Simulation summary

cubic cadmium sulfide (110) on top of tetragonal AlInAs2 (100) [zincblende (110)], fit 3
functional: HSE06
remark: this method missed its lab check
valence band offset ΔEv (positive if lower in the substrate): -1.28 eV
conduction band offset ΔEc (positive if lower in the substrate): -0.58 eV

monoclinic tantalum pentoxide (100) on top of rhombohedral IGZO (11-20)
functional: r2SCAN+rVV10 with HSE06 band edges
valence band offset ΔEv (positive if lower in the substrate): -0.593 eV
conduction band offset ΔEc (positive if lower in the substrate): 1.11 eV

tetragonal AlGaAs2 (100) [zincblende (110)] on top of tetragonal cadmium tin phosphide (110)
functional: r2SCAN+rVV10 with dielectric-dependent hybrid r2SCAN band edges
remark: not checked against measurements
valence band offset ΔEv (positive if lower in the substrate): 0.00 eV
conduction band offset ΔEc (positive if lower in the substrate): 0.57 eV

tetragonal silver gallium selenide (110) on top of tetragonal lithium cyanamide (100)
functional: r2SCAN+rVV10 with HSE06 band edges
valence band offset ΔEv (positive if lower in the substrate): 0.73 eV
conduction band offset ΔEc (positive if lower in the substrate): -2.80 eV

hexagonal lithium peroxide (0001) on top of monoclinic niobium pentoxide (100)
functional: r2SCAN+rVV10 with HSE06 band edges
valence band offset ΔEv (positive if lower in the substrate): 2.84 eV
conduction band offset ΔEc (positive if lower in the substrate): 3.10 eV

tetragonal calcium chromate (110) on top of tetragonal strontium hydride bromide (001)
functional: r2SCAN+rVV10 with HSE06 band edges
valence band offset ΔEv (positive if lower in the substrate): -2.00 eV
conduction band offset ΔEc (positive if lower in the substrate): -3.21 eV

tetragonal AlGaAs2 (100) [zincblende (110)] on top of cubic silicon (110), fit 2
functional: r2SCAN+rVV10 with dielectric-dependent hybrid r2SCAN band edges
remark: not checked against measurements
valence band offset ΔEv (positive if lower in the substrate): -0.33 eV
conduction band offset ΔEc (positive if lower in the substrate): 0.42 eV

monoclinic LSO (10-1) on top of hexagonal gadolinium indate (10-10)
functional: r2SCAN+rVV10 with HSE06 band edges
remark: 4f levels left out
valence band offset ΔEv (positive if lower in the substrate): -0.53 eV
conduction band offset ΔEc (positive if lower in the substrate): 2.44 eV

cubic LiAlGe (110) on top of orthorhombic lanthanum yttrium oxide (100)
functional: r2SCAN+rVV10 with HSE06 band edges
valence band offset ΔEv (positive if lower in the substrate): 4.03 eV
conduction band offset ΔEc (positive if lower in the substrate): -2.00 eV

cubic cadmium sulfide (110) on top of cubic aluminum arsenide (110)
functional: r2SCAN+rVV10 with dielectric-dependent hybrid r2SCAN band edges
valence band offset ΔEv (positive if lower in the substrate): -1.22 eV

tetragonal La2Pd2O5 (110) on top of trigonal silica (10-10)
functional: r2SCAN+rVV10 with HSE06 band edges
valence band offset ΔEv (positive if lower in the substrate): 3.20 eV
conduction band offset ΔEc (positive if lower in the substrate): -1.80 eV

monoclinic Y2MoO6 (100) on top of tetragonal Si3Ge (110) [diamond structure (100)]
functional: r2SCAN+rVV10 with HSE06 band edges
valence band offset ΔEv (positive if lower in the substrate): -2.63 eV
conduction band offset ΔEc (positive if lower in the substrate): -0.13 eV

monoclinic barium dititanate (10-1) on top of orthorhombic barium titanate (010)
functional: r2SCAN+rVV10 with HSE06 band edges
valence band offset ΔEv (positive if lower in the substrate): 0.212 eV
conduction band offset ΔEc (positive if lower in the substrate): 0.267 eV

rhombohedral alumina (01-12) on top of tetragonal magnesium antimonate (101)
functional: r2SCAN+rVV10 with HSE06 band edges
valence band offset ΔEv (positive if lower in the substrate): -0.32 eV
conduction band offset ΔEc (positive if lower in the substrate): 4.60 eV

orthorhombic silver selenate (001) on top of orthorhombic Cu2MgSiS4 (110)
functional: r2SCAN+rVV10 with HSE06 band edges
valence band offset ΔEv (positive if lower in the substrate): -1.08 eV
conduction band offset ΔEc (positive if lower in the substrate): -2.15 eV

tetragonal copper indium sulfide (110) on top of cubic silicon (110)
functional: r2SCAN+rVV10 with HSE06 band edges
valence band offset ΔEv (positive if lower in the substrate): -0.534 eV
conduction band offset ΔEc (positive if lower in the substrate): -0.461 eV
experiment: the interface of Si with CuInS2: valence band offset 0.08 eV (in size, core-level XPS)

hexagonal sodium phosphide (0001) on top of cubic barium stannate (110), fit 2
functional: r2SCAN+rVV10 with HSE06 band edges
valence band offset ΔEv (positive if lower in the substrate): 3.11 eV
conduction band offset ΔEc (positive if lower in the substrate): 1.68 eV

hexagonal zinc oxide (10-10) on top of orthorhombic zinc germanium nitride (100)
functional: r2SCAN+rVV10 with HSE06 band edges
valence band offset ΔEv (positive if lower in the substrate): -0.83 eV
conduction band offset ΔEc (positive if lower in the substrate): -1.57 eV

tetragonal tin dioxide (110) on top of monoclinic titanium trisulfide (001), fit 2
functional: r2SCAN+rVV10 with HSE06 band edges
valence band offset ΔEv (positive if lower in the substrate): -2.59 eV
conduction band offset ΔEc (positive if lower in the substrate): -0.827 eV

tetragonal dysprosium oxytelluride (101) on top of titanium dioxide (110) (P4_2/mnm)
functional: r2SCAN+rVV10 with HSE06 band edges
remark: 4f levels left out
valence band offset ΔEv (positive if lower in the substrate): 3.04 eV
conduction band offset ΔEc (positive if lower in the substrate): 1.33 eV

monoclinic neodymium metaborate (10-1) on top of monoclinic bismuth oxide (10-1)
functional: r2SCAN+rVV10 with HSE06 band edges
remark: 4f levels left out
valence band offset ΔEv (positive if lower in the substrate): -1.90 eV
conduction band offset ΔEc (positive if lower in the substrate): 2.49 eV

cubic aluminum arsenide (110) on top of cubic copper tantalum selenide (110)
functional: r2SCAN+rVV10 with HSE06 band edges
valence band offset ΔEv (positive if lower in the substrate): 0.04 eV
conduction band offset ΔEc (positive if lower in the substrate): -0.37 eV

cubic lithium sulfide (110) on top of cubic germanium (110), fit 3
functional: r2SCAN+rVV10 with HSE06 band edges
valence band offset ΔEv (positive if lower in the substrate): -3.22 eV
conduction band offset ΔEc (positive if lower in the substrate): 0.430 eV

P4/nmm LaOF(001) on Pnma CaSnO3(010)
functional: r2SCAN+rVV10 with HSE06 band edges
valence band offset ΔEv (positive if lower in the substrate): 1.03 eV
conduction band offset ΔEc (positive if lower in the substrate): 3.22 eV

Pnma LaLuO3(100) on P21/c Ca3WO6(10-1)
functional: r2SCAN+rVV10 with HSE06 band edges
valence band offset ΔEv (positive if lower in the substrate): 0.39 eV
conduction band offset ΔEc (positive if lower in the substrate): 2.33 eV

P3121 BaZnO2(10-10) on P42/mnm TiO2(110)
functional: r2SCAN+rVV10 with HSE06 band edges
valence band offset ΔEv (positive if lower in the substrate): -0.0183 eV
conduction band offset ΔEc (positive if lower in the substrate): 0.587 eV

hexagonal gallium nitride (10-10) on top of trigonal calcium magnesium nitride (0001)
functional: r2SCAN+rVV10 with HSE06 band edges
valence band offset ΔEv (positive if lower in the substrate): -1.04 eV
conduction band offset ΔEc (positive if lower in the substrate): -1.15 eV

cubic calcium fluoride (110) on top of tetragonal CuBSe2 (101)
functional: r2SCAN+rVV10 with HSE06 band edges
valence band offset ΔEv (positive if lower in the substrate): -4.45 eV
conduction band offset ΔEc (positive if lower in the substrate): 2.70 eV

orthorhombic zinc silicon nitride (120) on top of hexagonal lithium niobite (0001)
functional: r2SCAN+rVV10 with HSE06 band edges
valence band offset ΔEv (positive if lower in the substrate): -3.44 eV
conduction band offset ΔEc (positive if lower in the substrate): -0.92 eV

I222 Ag2BaSnSe4(001) on Fm-3m NaBr(110)
functional: r2SCAN+rVV10 with HSE06 band edges
valence band offset ΔEv (positive if lower in the substrate): 2.87 eV
conduction band offset ΔEc (positive if lower in the substrate): -1.59 eV

tetragonal calcium tungstate (001) on top of cubic cesium tellurium chloride (100)
functional: r2SCAN+rVV10 with HSE06 band edges
valence band offset ΔEv (positive if lower in the substrate): -1.95 eV
conduction band offset ΔEc (positive if lower in the substrate): 0.44 eV

cubic gallium phosphide (110) on top of cubic potassium magnesium hydride (110)
functional: r2SCAN+rVV10 with HSE06 band edges
valence band offset ΔEv (positive if lower in the substrate): 1.62 eV
conduction band offset ΔEc (positive if lower in the substrate): 0.215 eV